DFT results

| formula | symmetry | theory | result |
|---|---|---|---|
| Ti₂P₃O₁₂ | No. 167 | r²SCAN | unit cell volume (hexagonal axes, 102 atoms) 1395 Å³ |
| SrAl2Te2Se2 | Pnc2 | AM05 | unit cell volume 415.4 Å³; number of formula units Z 2 |